| Compound | Symmetry | Method | Volume per atom [Å³ per atom] |
|---|---|---|---|
| CsRbSnTeS2 | C2/m, monoclinic | r²SCAN+rVV10 | 37.0 |
| Ti3Ga4 | I4/mmm, tetragonal | r2SCAN | 16.0 |